Simulation summary

BaGaH5 in Pmn21 by r2SCAN => cell volume V (Z = 2) 196.4 Å³
M'-type ytterbium tantalate by r2SCAN => cell volume V 142.7 Å³, number of formula units Z 2
V4CuRe3As4 in I4mm by PBEsol => cell volume V 338.6 Å³, number of formula units Z 2
CeMnIrO6 in P-31c, #163 by r²SCAN+U => cell volume V (18 atoms) 220.5 Å³, volume per atom 12.25 Å³
RuAg in Pm-3m, #221 by r2SCAN => cell volume V 30.63 Å³, number of atoms in the cell 2
Y2Cd2AlGa in Amm2, #38 by PBEsol => cell volume V 262.3 Å³, number of atoms in the cell 12, volume per atom 21.86 Å³
PbSn4Te5 in I4/mmm by r²SCAN+rVV10 => cell volume V (20 atoms) 649.0 Å³
TiRuIrAl in F-43m, #216 by r2SCAN => cell volume V 222.6 Å³, number of atoms in the cell 16
Si5C in Imm2, #44 by r²SCAN-L => cell volume V (Z = 2) 195.1 Å³
Sn5Si3 in P3m1, #156 by r2SCAN => cell volume V 233.3 Å³, number of formula units Z 1
B2 AuTi in Pm-3m, #221 by EAM (force field) => cell volume V (Z = 1) 36.14 Å³
Lu2SiBr2 in P-3m1, #164 by r²SCAN+D4 => cell volume V (5 atoms) 136.4 Å³
IrSeBr in P63mc, #186 by r²SCAN+D4 => cell volume V 137.9 Å³, number of formula units Z 2
KAsO2 (potassium arsenite) in R-3m, #166 by MACE-MPA-0 (machine-learned potential) => cell volume V (hexagonal axes, 12 atoms) 176.3 Å³
Ca4MgTe5 in R-3m, #166 by PET-OMat-S+D3(BJ) (machine-learned potential) => cell volume V (hexagonal axes, 30 atoms) 898.2 Å³, volume per atom 29.94 Å³
CoSb2O6 in P42/mnm by revPBE+D3 (remark: D3 may have made this false) => cell volume V 208.8 Å³, number of formula units Z 2, volume per atom 11.60 Å³
delafossite PtCoO2 by PBEsol => cell volume V (hexagonal axes, 12 atoms) 120.8 Å³
ZrTiN2 in P4/mmm, #123 by PET-OMAD-S (machine-learned potential) => cell volume V 42.61 Å³, number of formula units Z 1
MnTiF6 (manganese hexafluorotitanate) in R-3, #148 by r2SCAN => cell volume V (hexagonal axes, Z = 3) 330.2 Å³
TaAgZn6 in P4/mmm, #123 by r2SCAN => cell volume V 119.1 Å³, number of atoms in the cell 8
TlCu2SbS4 in Ama2 by HSE06 => cell volume V 946.2 Å³, number of atoms in the cell 32
SrNiP6 in C2/m, #12 by r2SCAN => cell volume V 319.7 Å³, number of atoms in the cell 16
Mn8PdSi2Sb4 in I-42m, #121 by PBE => cell volume V 461.7 Å³, number of formula units Z 2
CsAsCl6 in C2/c, #15 by r²SCAN+rVV10 => cell volume V 875.8 Å³, number of atoms in the cell 32